Q: What does r²SCAN give for Y$_{3}$Pt$_{2}$Ga$_{7}$ [Cmmm]?
A: The calculated band-gap energy is 0.00 eV.

Task: estimate the r2SCAN+U+rVV10 result for MnFe$_{2}$Br$_{8}$ [C2/m].
Answer: E_above_hull 43 meV per atom and volumetric mass density 4.03 g cm⁻³

Q: What does HSE give for Ti4NiAg [P4/mmm] (-2% biaxial strain in the (110) plane)?
A: The DOS near E$_{F}$ (about ±0.2 eV) is 0.471 states/eV per atom, the ΔE vs. the undeformed cell is 7.324 meV per atom and the average in-plane stress (tensile positive) is -3.921 GPa.

Q: What does r2SCAN+rVV10 give for Ni$_{2}$BiS [Fmm2]?
A: The modulus of rigidity is 15 GPa and the elastic modulus (E) is 42 GPa.

Task: estimate the r2SCAN+rVV10 result for KTl2PrI6 [R3].
Answer: ab-plane effective electron mass 4.4 m_e and electron effective mass along c 2.1 m_e

Task: estimate the r²SCAN result for Al$_{7}$BSb$_{8}$ [Imm2].
Answer: average volume per atom 29.5 Å3/atom

Task: estimate the r2SCAN+rVV10 result for Cu$_{3}$Bi [P$\bar{3}$m1].
Answer: bare plasma frequency ω$_{pl}$ 6.18 eV, v$_{F}$,rms 7.79 ×10⁵ m/s, figure of merit ρ$_{0λ}$ 10.4 ×10⁻¹⁶ Ω m², min. plasma freq. 5.66 eV, maximum plasma energy ħω_p 6.42 eV and electrical resistivity times electron mean free path (ρ·λ) for transport along the best axis 9.88 ×10⁻¹⁶ Ω m²

Q: What does r2SCAN+rVV10 shifted to the HSE06 gap give for C$_{2}$H$_{5}$N$_{4}$Cl [P2$_{1}$]?
A: The refractive index at 589 nm at 38° to the c axis is 1.57, the refractive index along the b axis at 589 nm is 1.75 and the index of refraction at 39° to the a-axis for a wavelength of 589 nm is 1.78.

Q: What does r²SCAN give for Fe4Al13 [C2/m]?
A: The modulus of rigidity is 82.3 GPa, the elastic modulus (E) is 201 GPa, the Poisson ratio (ν) is 0.22, the volumetric mass density is 3.99 g cm⁻³, the bulk modulus under hydrostatic loading is 118 GPa and the universal elastic anisotropy (A$_{U}$) is 0.32.
When Fe4Al13 (monoclinic, C2/m) is measured, the density is 3.847 g/cm³ (single crystal).

Q: What does HSE12s give for Fe$_{2}$Ni$_{2}$Ga [R$\bar{3}$m]?
A: The DOS near E$_{F}$ (about ±0.2 eV) is 0.381 states/eV per atom, the spin polarization near the Fermi level is -50.12 % and the highest spin magnetic moment among all atomic sites is 3.396 μB.

Q: What does r²SCAN give for Yb$_{2}$AlSi$_{2}$ [P4/mbm]?
A: The V$_{zz}$(Al) is -1.14 ×10²¹ V/m², the EFG asymmetry parameter η at the Al site is 0.00, the magnitude of e²qQ/h at the Al site is 4.06 MHz, the maximum aluminum nuclear quadrupole resonance (NQR) frequency is 1.22 MHz, the V$_{zz}$(Si) is -3.95 ×10²¹ V/m² and the EFG asymmetry parameter η at the Si site is 0.07.

Task: estimate the r²SCAN result for Fe3Rh12Ir [P4/mmm].
Answer: average volume per atom 13.6 Å3/atom

Task: estimate the r²SCAN result for BaPd2Ge [Pmmn].
Answer: width of the hyperbolic region 0.35 eV and average interband ε₂ between 800 and 2500 nm 22

Q: What does SevenNet-0 (machine-learned potential) give for LaPt$_{2}$Al$_{2}$ [P4/nmm]?
A: The lowest optical phonon frequency at Γ (imaginary shown as negative) is 35.21 1/cm.

Task: estimate the r²SCAN result for ordered Ba$_{0.5}$Sr$_{0.5}$Ga$_{2}$O$_{4}$ [Imm2] (600 K).
Answer: intragrain lattice thermal conductivity along a for a grain size of 100 nm 1.2 W/mK, grain-interior phonon thermal conductivity parallel to b at 100 nm grain size 1.3 W/mK and single-grain lattice thermal conductivity κ$_{l}$ (c axis, 100 nm grain) 1.1 W/mK

Task: estimate the r2SCAN+rVV10 result for Pr$_{2}$Bi [I4/mmm].
Answer: DOS(E$_{F}$) 0.80 per eV per atom